Calculated properties

When TbTi4N6 (terbium titanium nitride) (Cmcm) is calculated with r2SCAN meta-GGA, the modulus of rigidity (G) is 159 GPa and the elastic modulus (E) is 391 GPa. When intermetallic VFe2 (I4/mmm) is calculated with r2SCAN meta-GGA, the modulus of rigidity (G) is 96.1 GPa, the elastic modulus (E) is 240 GPa, the lateral contraction ratio ν is 0.25, the volumetric mass density is 7.33 g/cm³, the B is 158 GPa and the universal anisotropy index (5G_V/GR + KV/KR − 6) is 0.07.